Computed values

We ran r²SCAN+rVV10 on 1T-HfS2 and found that its average QTAIM atomic volume of Hf is 12.0 Å^3 and its average QTAIM atomic volume of S is 27.5 Å^3.
When Co_Sc in monoclinic N6ScY5 [C2/m, #12] is calculated with r²SCAN with HSE06 band edges (remark: further charges may be stable), the unpaired electron number in the q = +1 state is 5, the unpaired electron number in the q = 0 state is 4 and the unpaired electron number in the q = -1 state is 3.
We ran r²SCAN+rVV10 on GeSb2Te4 (0001) [R-3m] grown on Zr3GeO8 (001) [I-42m] and found that its work of separation W_sep is 0.342 J/m², its closest atomic contact across the interface is 3.25 Å and its interface dipole Δ is -0.200 eV.
We ran hybrid DFT (HSE06) on α-(UO2)2(C2O4)(OH)2·2H2O and found that its ion-clamped dielectric constant is 2.77, its real part of the refractive index is 1.66, its birefringence is 0.160, its sub-gap reflectivity R is 0.062 and its αe is 22.3 Å³ per formula unit.